TiCoCu2 (space group Pmmm)
functional: PBE
cell volume (4 atoms): 50.04 Å³
volume per atom: 12.51 Å³

Co2NiSi6 (space group Immm)
functional: PBEsol
cell volume (18 atoms): 226.5 Å³
volume per atom: 12.58 Å³